Within DFT (r2SCAN), L21 VMn₂Al (remark: doubtful) is found to have a total spin moment per formula unit of 2.01 μB. Within DFT (r2SCAN), Ti₂Hg₂N (R-3m) is found to have a total spin moment per formula unit of 0.00 μB. Ti₂Pt₃ (Cmcm) was studied in DFT (r2SCAN), where its total spin moment per formula unit equals 0.00 μB. Within HSEsol, BaPbO3 (Imma) is found to have a total spin moment per formula unit of 0.00 μB. Heusler Co₂MnSi (Fm-3m) was studied in PBE+D2, where its total spin moment per formula unit equals 5.0 μB. Within DFT-PBEsol, CoSc₃N (Pm-3m) is found to have a total spin moment per formula unit of 0.28 μB. CoNi₂Al (R-3m) was studied in r2SCAN+rVV10 (remark: another spin order may be lower), where its total spin moment per formula unit equals 2.64 μB. Within r2SCAN+rVV10, Na2CuSbSe3 (P213) is found to have a total spin moment per formula unit of 0.00 μB. Ag6CuCrF12 (R-3) was studied in PBE+U (remark: another spin order may be lower), where its total spin moment per formula unit equals 1.0 μB. Y2Co5P2 (P4/mmm) was studied in DFT-PBEsol (remark: another spin order may be lower), where its total spin moment per formula unit equals 0.54 μB. Within r2SCAN+U, Ca₃CoIrO₆ (C2/c) is found to have a total spin moment per formula unit of 0.00 μB. NbMn₈Fe₃ (P3m1) was studied in DFT (r2SCAN) (remark: doubtful: it relaxed to a cell whose proportions differ from the given one's by over 8%; another spin order may be lower), where its total spin moment per formula unit equals 19.94 μB. Cu₂FeGeS₄ (I-42m) was studied in DFT (r2SCAN), where its total spin moment per formula unit equals 0.00 μB. Co₂TiSi (Fm-3m) was studied in DFT (r2SCAN), where its total spin moment per formula unit equals 2.0 μB. Within DFT (r2SCAN), CrNiPt₂ (I4/mmm) is found to have a total spin moment per formula unit of 0.00 μB. Within DFT (r2SCAN), bismuth orthoborate (P6₃22) is found to have a total spin moment per formula unit of 0.00 μB. Zr₅As₃P (P6₃/mcm) was studied in DFT (r2SCAN), where its total spin moment per formula unit equals 0.00 μB. Ti₅W (C2/m) was studied in DFT (LDA), where its total spin moment per formula unit equals 0.00 μB. Within DFT (r2SCAN), Ti₂MnB₂ (P4/mbm) is found to have a total spin moment per formula unit of 0.00 μB. Within r2SCAN+U, Na₃Fe₃Te₂O₁₂ (Ia-3d) (remark: the magnetic order is undecided) is found to have a total spin moment per formula unit of 0.00 μB. Pd₂Ni (I4/mmm) was studied in OFR2, where its total spin moment per formula unit equals 1.52 μB. Within r2SCAN+U, LiCrGe₂O₆ (C2/c) (remark: the magnetic order is undecided) is found to have a total spin moment per formula unit of 3.0 μB. Within r2SCAN+rVV10, Tl₂CeNpSe₄ (P2/m) is found to have a total spin moment per formula unit of 1.00 μB. NaBa4Y3H6O6 (P21/c) was studied in DFT (r2SCAN), where its total spin moment per formula unit equals 0.00 μB.